We ran r2SCAN on hexagonal WMo2AlC2 [P63/mmc, no. 194] and found that its unit cell volume (Z = 2) is 149.4 Å³.
We ran rev-vdW-DF2 on Li3BiSe3S [Cm] and found that its unit cell volume is 403.2 Å³ and its number of formula units Z is 2.